First-principles data

CuTaO₃ (space group R-3) was studied in r2SCAN shifted to the HSE06 gap, where its ordinary index no at 589 nm (E ⊥ c) equals 2.69 and its index of refraction along c at a wavelength of 589 nm equals 2.48. Within r2SCAN+rVV10 shifted to the HSE06 gap, CsCuTeBr₆ (space group C2) is found to have a refractive index at 589 nm approximately along c* of 2.27, a n(589 nm) at 8° from the a axis of 2.70 and an index of refraction along b at a wavelength of 589 nm of 2.82. WICl3 (space group C2/m) was studied in r2SCAN+U+rVV10 shifted to the HSE06 gap, where its principal refractive index at 589 nm (axis inclined 58° to c) equals 2.00, its n(589 nm) at 18° from the a axis equals 2.30 and its n(589 nm, E nearly ⊥ ac) equals 2.47. CsNa₂Cu₃As₂ (space group R-3m) was studied in r2SCAN shifted to the HSE06 gap, where its ordinary index no at 589 nm (E ⊥ c) equals 4.86 and its index of refraction along c at a wavelength of 589 nm equals 3.21. Within r2SCAN+U shifted to the HSE06 gap, KTlWF₆ (space group P-31c) is found to have an ordinary index no at 589 nm (E ⊥ c) of 1.63 and an index of refraction along c at a wavelength of 589 nm of 1.62. Mg₃Fe₃(AsO₄)₄ (space group P2₁/c) was studied in r2SCAN+U shifted to the HSE06 gap, where its real part of the refractive index for E ∥ a at 589 nm equals 1.78, its index of refraction along b at a wavelength of 589 nm equals 1.80 and its n(589 nm, E ⊥ ab) equals 1.82. Within r2SCAN shifted to the HSE06 gap, Er₃CuSiS₇ (space group P6₃) is found to have an ordinary index no at 589 nm (E ⊥ c) of 2.74 and an index of refraction along c at a wavelength of 589 nm of 2.65. Within r2SCAN+rVV10 shifted to the HSE06 gap, C13H14O2 (space group P21) is found to have a principal refractive index at 589 nm (axis inclined 25° to c) of 1.73, an index of refraction along b at a wavelength of 589 nm of 1.74 and a n(589 nm) at 42° from the a axis of 2.09. Within r2SCAN+rVV10 shifted to the HSE06 gap, InAlTe3 (space group P21/c) is found to have an index of refraction along b at a wavelength of 589 nm of 3.36, a principal refractive index at 589 nm (axis inclined 11° to c) of 3.50 and a n(589 nm) at 23° from the a axis of 3.88. Mg₄NF₅ (space group C2/m) was studied in r2SCAN shifted to the HSE06 gap, where its n(589 nm) at 40° from the a axis equals 1.53, its index of refraction along b at a wavelength of 589 nm equals 1.54 and its principal refractive index at 589 nm (axis inclined 24° to c) equals 1.55. Within r2SCAN+rVV10 shifted to the HSE06 gap, C₇H₁₄ClN₁₀O₆Pr (space group P-1) is found to have a n(589 nm) at 33° from the a axis of 1.60, a refractive index at 589 nm for light polarized at 44° to b of 1.75 and a principal refractive index at 589 nm (axis inclined 42° to c) of 1.81. Within r2SCAN shifted to the HSE06 gap, Pu₂PoO₆ (space group P-3m1) is found to have an ordinary index no at 589 nm (E ⊥ c) of 2.48 and an index of refraction along c at a wavelength of 589 nm of 2.56. Within r2SCAN shifted to the HSE06 gap, AcPaSi2O8 (space group I-4m2) is found to have an ordinary index no at 589 nm (E ⊥ c) of 1.92 and an index of refraction along c at a wavelength of 589 nm of 2.01. Within r2SCAN+rVV10 shifted to the HSE06 gap, Tl₃Bi₂CrS₆ (space group C2/m) is found to have an index of refraction along b at a wavelength of 589 nm of 4.00, a refractive index (589 nm, nearly ⊥ bc plane) of 4.05 and a principal refractive index at 589 nm (axis inclined 5° to c) of 4.49. Within r2SCAN+rVV10 shifted to the HSE06 gap, C₆H₁₆I₂N₂Pd (space group C2/c) is found to have a principal refractive index at 589 nm (axis inclined 31° to c) of 1.78, a n(589 nm) at 48° from the a axis of 2.04 and an index of refraction along b at a wavelength of 589 nm of 2.14. Within r2SCAN+rVV10 shifted to the HSE06 gap, C₁₀H₂₄Cl₂GeP₂ (space group C2/c) is found to have an index of refraction along b at a wavelength of 589 nm of 1.79, a n(589 nm) at 32° from the a axis of 1.82 and a principal refractive index at 589 nm (axis inclined 56° to c) of 1.87.